DFT results

When Zr2CuCd (Fm-3m) is calculated with PBE, the unit cell volume (Z = 4) is 316.5 Å³.
We ran PBE+U on NaMnRhF6 (P42nm) and found that its unit cell volume is 243.9 Å³ and its number of atoms in the cell is 18.